Simulation summary

La3Ga in Pm-3m by r²SCAN+rVV10 → theoretical density 6.88 g/cm^3, crystal binding energy relative to isolated atoms 4.25 eV per atom, density of states at the Fermi level 1.40 per eV per atom
NiFeO4H2 in Fdd2 by r²SCAN+U → calculated electronic band gap 0.29 eV